{"formula": "IrY3O", "sg": "Cmcm, orthorhombic", "xc": "r2SCAN", "bulk modulus B_0 [GPa]": 103}